PBEsol run on NiCu2Al (space group F-43m) finished: lowest optical phonon at the zone centre (negative if imaginary) = 174.5 cm⁻¹
PBEsol run on normal spinel magnesium orthostannate, at 10 GPa finished: lowest optical phonon at the zone centre (negative if imaginary) = 154.5 cm⁻¹, mean electronic relative permittivity = 3.760, long-wavelength refractive index (mean over directions) = 1.939, birefringence (extraordinary less ordinary index) = 0.000
r2SCAN+rVV10 run on defect chalcopyrite HgIn2Te4 (space group I-4) finished: density = 6.35 g/cm³, energy above competing phases = -23 meV/atom, cohesive energy = 2.67 eV/atom [experimental value: density = 6.3 g/cm³ (defect chalcopyrite, structure assignment marked uncertain)]
r2SCAN+rVV10 run on PbBi2Po2S2 (space group R-3m) finished: static dielectric constant = 107.3